When F-43m AlP(110) on Pnma Sb2S3(100) is calculated with r2SCAN+rVV10 with HSE06 band edges, the valence offset (film less substrate) is 0.12 eV and the conduction offset (film less substrate) is 0.60 eV.